DFT results

Compound, Symmetry, Theory, Remark, Result
hexagonal RhAs, P6₃/mmc, r²SCAN+SOC, -, unit cell volume 64.56 Å³; number of atoms in the cell 4
hexagonal K₂HfO₃, P6₃/mcm, DFT-r2SCAN, -, unit cell volume (12 atoms) 192.7 Å³
tetragonal CsLiSe, P4/nmm, DFT-r2SCAN, -, unit cell volume 175.0 Å³; number of atoms in the cell 6
stannite Ag₂CdSnS₄, -, DFT-r2SCAN, -, unit cell volume (16 atoms) 393.2 Å³
triclinic C₂₂H₂₀Ag₂F₆N₄O₆S₂, P1̄, r²SCAN+rVV10, -, unit cell volume (62 atoms) 626.8 Å³
La3Cu2Ga2, C2/m, DFT-PBEsol, -, unit cell volume (14 atoms) 332.1 Å³; volume per atom 23.72 Å³
monoclinic LiMnS₂, C2/m, DFT-PBEsol, not the ground state, unit cell volume (8 atoms) 116.7 Å³
SrTeF6, Fdd2, DFT-r2SCAN, -, unit cell volume 1988 Å³; number of formula units Z 16
monoclinic LaBi₃Te₆, C2/m, DFT-HSE06, -, unit cell volume (Z = 2) 774.0 Å³
hexagonal PF₃, P6₃mc, HSE06+D3, -, unit cell volume 151.9 Å³; number of formula units Z 2
rhombohedral MnNi₂Al₄, R3̄m, DFT-PBEsol, -, "unit cell volume (hexagonal axes, Z = 3) 276.1 Å³"
orthorhombic HfTi₂Ag₂NiAl₃, Amm2, AM05, -, unit cell volume 286.8 Å³; number of formula units Z 2
trigonal Ca₂YAs₂, P3̄m1, DFT-r2SCAN, -, unit cell volume 158.6 Å³; number of formula units Z 1
tetragonal MgSb₂O₆, P4₂/mnm, DFT-PBE, -, unit cell volume 210.2 Å³; number of formula units Z 2
rhombohedral BaNiS₂O₈, R3̄, DFT-r2SCAN, -, unit cell volume (hexagonal axes) 447.6 Å³; number of formula units Z 3
tetragonal V₂O₅, I4/mmm, PET-MAD-S 1.6 (machine-learned potential), -, unit cell volume 212.8 Å³; number of formula units Z 2
Pt8Zn, I4/mmm, DFT-r2SCAN, -, unit cell volume (18 atoms) 271.1 Å³
monoclinic OsPt₃Sb₃As₃Te₂, P2₁, r²SCAN+rVV10, -, unit cell volume (Z = 2) 498.7 Å³
rhombohedral Fe₂Co₄ZnSi, R3̄m, PET-OMat-S (machine-learned potential), -, "unit cell volume (hexagonal axes, 24 atoms) 271.5 Å³"
hexagonal TaZrSe₂, P6̄m2, DFT-PBE, -, unit cell volume 87.28 Å³; number of atoms in the cell 4; volume per atom 21.82 Å³
orthorhombic VAg₂₀Au₁₅, Pmm2, DFT-r2SCAN, -, unit cell volume 624.2 Å³; number of formula units Z 1
orthorhombic V₄Mo₂MnFe, Pmm2, SevenNet-0 (machine-learned potential), -, unit cell volume 105.7 Å³; number of formula units Z 1; volume per atom 13.21 Å³
HfTiSn2C4, P3m1, PET-OMat-S (machine-learned potential), -, unit cell volume 125.1 Å³; number of formula units Z 1
trigonal Ti₂Nb₂CN, P3m1, DFT-PBEsol, -, unit cell volume 78.17 Å³; number of formula units Z 1
chalcopyrite CdSiAs₂, -, PET-OMat-S+D3(BJ) (machine-learned potential), -, unit cell volume 381.4 Å³; number of atoms in the cell 16
monoclinic Cu₄In₂SnSb, Pm, DFT-HSE06, -, unit cell volume (8 atoms) 146.9 Å³
LuH2Br, R-3m, optB88-vdW, -, unit cell volume (hexagonal axes) 350.9 Å³; number of atoms in the cell 24
TiNbMoGa, Cmm2, r²SCAN+SOC, -, unit cell volume (Z = 2) 129.1 Å³; volume per atom 16.14 Å³
orthorhombic Y₈O₃N₃, C222, DFT-PBEsol, doubtful: it relaxed to a cell whose proportions differ from the given one's by over 8%, unit cell volume (Z = 2) 451.4 Å³
HfTa2VC3, R3m, DFT-r2SCAN, -, unit cell volume (hexagonal axes) 255.6 Å³; number of atoms in the cell 21; volume per atom 12.17 Å³
orthorhombic LaCoRhPt₃, Imma, DFT-HSE06, not the ground state, unit cell volume (Z = 4) 432.4 Å³
tetragonal scheelite BiVO₄, -, DFT-r2SCAN, -, unit cell volume 304.8 Å³; number of atoms in the cell 24